First-principles data

Calculations on Cs6HgBi2 [Fm-3m] with r²SCAN+rVV10 yield a net moment of 0.0 μB/atom.

With DFT-r2SCAN, we obtain for Cu2O4Th [I4_1/a] a net moment of 0.0 μB/atom.

Calculations on CrCsI5K [P4_2mc] with DFT-r2SCAN yield a net moment of 0.4 μB/atom.

Calculations on BaGa2Pd3 [P6/mmm] with DFT-r2SCAN yield a net moment of 0.0 μB/atom.

Calculations on matlockite (ClFPb) with rev-vdW-DF2 yield a net moment of 0.0 μB/atom.

With DFT-r2SCAN, we obtain for Pt3HgZn2 [P4/mmm] a net moment of 0.0 μB/atom.

Calculations on LiMnO2 [I4_1/a] with DFT-r2SCAN yield a net moment of 0.0 μB/atom.

With DFT-PBE, we obtain for Na2Sr3Si5 [Cmcm] a net moment of 0.0 μB/atom.

With DFT-PBE, we obtain for Br3Cl2Cs3Eu [Pc] a net moment of 0.8 μB/atom.

Calculations on Al2As4Zn [P2_1] with DFT-r2SCAN yield a net moment of 0.0 μB/atom.

Calculations on MgPt2Si [P-6m2] with DFT-r2SCAN yield a net moment of 0.0 μB/atom.

With DFT-PBE, we obtain for matteuccite (NaHSO4·H2O) a net moment of 0.0 μB/atom.

With DFT-r2SCAN, we obtain for Cd3CsLiO4 [Cm] a net moment of 0.0 μB/atom.

Calculations on Cs2I6LiY [Fm-3m] with r²SCAN+rVV10 yield a net moment of 0.0 μB/atom.

Calculations on simmonsite (AlF6LiNa2) with r²SCAN+rVV10 yield a net moment of 0.0 μB/atom.

Calculations on downeyite (O2Se) with r²SCAN+rVV10 yield a net moment of 0.0 μB/atom.

Calculations on TiSi2 [I4/mmm] with DFT-r2SCAN yield a net moment of 0.0 μB/atom.

With DFT-r2SCAN, we obtain for TaFe3 [P4/mmm] a net moment of 1.2 μB/atom.

With r²SCAN+rVV10, we obtain for MgN2W [P6_3/mmc] a net moment of 0.0 μB/atom.

Calculations on C2O4Zn [P2_1/c] with DFT-r2SCAN yield a net moment of 0.0 μB/atom.

With DFT-r2SCAN, we obtain for SrGeN2 [I-42d] a net moment of 0.0 μB/atom.

Calculations on KNdTe4 [P4/nbm] with r²SCAN+rVV10 (remark: 4f moments left out) yield a net moment of 0.0 μB/atom.

Calculations on NaN3 [R-3m] with r²SCANh yield a net moment of 0.0 μB/atom.

Calculations on LuOF [R-3m] with optB86b-vdW yield a net moment of 0.0 μB/atom.

Calculations on CsRbS [P4/nmm] with DFT-PBEsol yield a net moment of 0.0 μB/atom.

Calculations on (SBr2Cl)(SO3Br) [P-1] with r²SCAN+D4 yield a net moment of 0.0 μB/atom.

Calculations on Al3FeO12Sc4 [P-6m2] with r²SCAN+U yield a net moment of 0.0 μB/atom.

With r²SCANh, we obtain for Ba3F4Se [R-3m] a net moment of 0.0 μB/atom.

Calculations on Al6Ca [P4_2/mnm] with DFT-r2SCAN yield a net moment of 0.0 μB/atom.

Calculations on Fe2O3 [P-1] with DFT-r2SCAN yield a net moment of 0.5 μB/atom. When Fe2O3 (γ, Fd-3m) is measured, the saturation moment per atom is 0.48 μB (per Fe8/3O4 formula unit).

Calculations on Ni7O8 [Fm-3m] with DFT-r2SCAN yield a net moment of 0.0 μB/atom.

With DFT-r2SCAN, we obtain for CuFe5O8 [F-43m] a net moment of 1.1 μB/atom. When Cu0.5Fe2.5O4 (alloy, spinel, Fd-3m) is measured, the saturation moment per atom is 0.723 μB (polycrystal, quenched from 1150 °C).